First-principles data

- As substituting for Si at the TiSi(001)/Si(111) interface, 0.49×10¹⁴ cm⁻²: r2SCAN (remark: the contact is strongly strained; an idealized interface; this method failed its lab check) segregation energy (from the interior of Si) -1.11 eV, segregation energy (from the interior of TiSi) -0.69 eV
- In substituting for Si at the Er3Si5(0001)/Si(111) interface, 0.65×10¹⁴ cm⁻²: r2SCAN (remark: the reference site may not be converged; an idealized interface; this method failed its lab check) segregation energy (from the interior of Si) -0.95 eV, segregation energy (from the interior of Er3Si5) 0.06 eV
- Zn in place of Al or Ga at the interface of Al0.25Ga0.75N on GaN(0001), 2.85×10¹⁴ per cm²: HSE06 segregation energy (from the interior of GaN) 0.00 eV, segregation energy (from the interior of Al0.25Ga0.75N) -0.05 eV, partition energy (inside Al0.25Ga0.75N less inside GaN) 0.05 eV
- Pt in place of Ti at the interface of C49-TiSi2(021) on Si(110), 0.6×10¹⁴ per cm²: r2SCAN (remark: another sort of site lies lower; a nearly equal site gives another shift; the contact is strongly strained; an idealized interface; this method failed its lab check) segregation energy (from the interior of C49-TiSi2) -1.81 eV